Simulation summary

tetragonal Ge2Ru2Sm (space group I4/mmm), (001) slab, outermost layer a half-occupied layer of Sm, subsurface Ge / r2SCAN / work function: 2.53 eV
4H-SiC(0001) covered by Pd5In3 / r²SCAN with HSE06 band edges (remark: this method failed its lab check) / Schottky barrier to the conduction band: 1.59 eV / Schottky barrier to the valence band: 1.54 eV
tetragonal AgCaFTe (space group P4/nmm), -0.5% uniaxial strain along [001] / TASK / electron effective mass: 0.36 mₑ
triclinic Ca8Cr3O24RhV4 (space group P-1) / r2SCAN (remark: the magnetic order is undecided) / maximum local magnetic moment: 2.21 Bohr magnetons / magnetization: 0.08 T / min(E_non-FM) − E_FM: -37 meV per magnetic atom
alpha-B (space group R-3m), +2.4% biaxial strain in the (0001) plane, other dimensions held / PBEsol (remark: without LO-TO splitting) / ω_max(Γ): 1143 cm⁻¹
GaMo3Te3 (space group P63/m) / r²SCAN+rVV10 / Ga quadrupolar asymmetry parameter η_Q: 0.00 / Mo-site V_zz: -6.93 ×10²¹ V/m² / Mo quadrupolar asymmetry parameter η_Q: 0.51
orthorhombic BaF4Zn (space group Cmc2_1) / r2SCAN / elastic stiffness constant C11: 139 GPa / elastic stiffness constant C12: 44.5 GPa / elastic stiffness constant C13: 67.0 GPa / elastic stiffness constant C22: 76.7 GPa / elastic stiffness constant C23: 35.1 GPa / elastic stiffness constant C33: 85.0 GPa
tetragonal AsBaTc3Zr4 (space group P4/nmm) / r2SCAN / formation energy from the elements: -0.60 eV atom⁻¹
Sr2IrCuN (space group P4/mmm) / r2SCAN / resistivity–mean free path product along the worst axis: 28.6 ×10⁻¹⁶ Ω m²
monoclinic As2Ba2O10Pu (space group C2/m) / r2SCAN / NN As–O separation: 1.66 Å / NN Pu–O separation: 1.75 Å / NN Ba–O separation: 2.63 Å
orthorhombic ordered Ta0.5Nb0.5WS4 (space group Pmm2) / r²SCAN+rVV10 / density of electronic states at ε_F: 0.37 per eV per atom
Fm-3m Pd(100) on P4/nmm LaCuOSe(102) / r²SCAN+rVV10 / shortest interatomic distance across the interface: 2.06 Å / interfacial dipole shift: 1.38 eV
tetragonal ordered CuIn0.5Al0.5Se2 (space group I-4), +1.5% biaxial strain in the (001) plane, other dimensions held / SevenNet-l3i5+D3(BJ) (machine-learned potential) / frequency of the lowest Γ-point optical mode (negative values denote imaginary frequencies): 53.84 cm⁻¹
rhombohedral Al2Co3Ga2 (space group R-3m) / r2SCAN / ħω_p: 3.09 eV / square root of the mean-square Fermi velocity: 3.21 ×10⁵ m/s / product of resistivity and mean free path: 18.8 ×10⁻¹⁶ Ω m² / min. plasma freq.: 2.30 eV / Drude plasma energy (maximum over directions): 3.42 eV / resistivity–mean free path product along the best axis: 15.9 ×10⁻¹⁶ Ω m²
trigonal CrCsO8S2 (space group P-3) / r²SCAN+U / magnetic ordering (Curie) temperature: 3.1 K / T_MFA: 6.4 K / Curie-Weiss temperature θ_CW: 6.4 K / magnon bandwidth: 1.6 meV
triclinic CaLa3Ru (space group P1) / r2SCAN / formation energy from the elements: -0.18 eV atom⁻¹
orthorhombic CoNiW (space group Imm2) / r2SCAN / mean atomic volume: 12.3 Å³ per atom
AgCuZrTe3 (space group C2/m) / HSE06 + SOC / intrinsic S at room temperature along the principal axis with the smallest σ: 688 uV/K / intrinsic S at T = 600 K along the principal axis with the smallest σ: 433 uV/K / intrinsic S at T = 900 K along the principal axis with the smallest σ: 326 uV/K
hexagonal Ba3O9Ru2Zn (space group P6_3/mmc) / r2SCAN / number of 2p electrons per oxygen atom in filled states: 5.1 / centroid of the occupied O 2p PDOS (E_VBM = 0): -2.80 eV
orthorhombic ordered In0.5Al0.5Sb (space group C222) / PBEsol / frequency of the lowest Γ-point optical mode (negative values denote imaginary frequencies): 16.41 cm⁻¹
KPuF4 (space group P4/mmm) / r2SCAN / in-plane (ab) hole effective mass: 47 mₑ
monoclinic O5SeU (space group P2_1/m), electrons in the conduction band / HSE06 + SOC (remark: The electrons are so heavy that they may hop rather than move in bands, which the calculation assumes) / thermopower at 900 K for a doping level of 1e+18 cm⁻³: -870 uV/K / thermopower at 900 K for a doping level of 1e+19 cm⁻³: -672 uV/K / thermopower at 900 K for a doping level of 1e+20 cm⁻³: -474 uV/K / thermopower at 900 K for a doping level of 1e+21 cm⁻³: -275 uV/K
trigonal Mg2O3V (space group P-3m1), start: r²SCAN / G₀W₀@r²SCAN / G0W0 quasiparticle band gap (r2SCAN starting point): 2.88 eV / smallest same-spin direct gap from G0W0 on top of r²SCAN: 3.14 eV / splitting between majority- and minority-spin conduction band minima in r²SCAN-based G0W0: 0.00 eV / exchange splitting of the valence band maximum from G₀W₀ on top of r²SCAN: 0.00 eV
monoclinic AsMgPSn (space group Cc), electrons in the conduction band / r²SCAN + SOC / thermopower at 900 K for a doping level of 1e+18 cm⁻³: -477 uV/K / thermopower at 900 K for a doping level of 1e+19 cm⁻³: -300 uV/K / thermopower at 900 K for a doping level of 1e+20 cm⁻³: -208 uV/K / thermopower at 900 K for a doping level of 1e+21 cm⁻³: -138 uV/K